Calculated properties

According to SevenNet-0 (machine-learned potential), MnCoAl$_{2}$ in P4/mmm has a unit-cell volume (Z = 1) of 48.64 Å³.
At the HSE level, SrMn$_{2}$Sb$_{2}$ in P$\bar{3}$m1 (remark: not the ground state; doubtful: it relaxed to a cell whose proportions differ from the given one's by over 8%) shows a unit-cell volume (5 atoms) of 147.8 Å³.
According to r²SCAN, BaSrSe2O8 in R-3 has a unit-cell volume (hexagonal axes) of 568.4 Å³ and a number of formula units Z of 3.
At the EAM (force field) level, L10 iron platinum in P4/mmm shows a unit-cell volume (Z = 1) of 25.69 Å³.